First-principles data

We ran r²SCAN+rVV10 on rhombohedral CsIClF (No. 160) and found that its mean Bader basin volume (Cs) is 37.1 Å³, its mean Bader basin volume (I) is 38.0 Å³, its mean Bader basin volume (Cl) is 30.2 Å³ and its mean Bader basin volume (F) is 18.6 Å³.
We ran DFT (r2SCAN) on orthorhombic Zr2B (No. 63) and found that its elastic constant (C44) is 85.5 GPa, its elastic constant (C55) is 89.6 GPa and its elastic constant (C66) is 87.1 GPa.
When orthorhombic Al4AgCu8 (No. 25) is calculated with DFT (r2SCAN), the absorption of a small sphere in water (400 to 700 nm) is 15 μm²/μm³ and the absorption of a small sphere in water (700 to 1350 nm) is 3.6 μm²/μm³.
When orthorhombic Zn10Ni2La (No. 69) is calculated with DFT (r2SCAN), the unscreened plasma energy of free electrons is 4.42 eV, the least unscreened plasma energy over polarisations is 4.36 eV, the lowest plasmon is 12.76 eV, the plasmonic quality −ε1/ε2 at 633 nm is 0.26, the sunlight absorbed by an opaque piece is 32 % and the daylight through a 10 nm film is 18 %.